Computed values

orthorhombic SrCaSn [Pnma, No. 62] by r²SCAN → highest mode slope 6.9 cm-1/GPa, highest mode Gruneisen parameter 1.17, least Gruneisen parameter of modes from 50 cm-1 0.6, bulk modulus 32 GPa
orthorhombic TeF4 [P212121, No. 19] by r²SCAN+rVV10 → highest mode slope 0.2 cm-1/GPa, highest mode Gruneisen parameter 0.01, least Gruneisen parameter of modes from 50 cm-1 -0.3, bulk modulus 19 GPa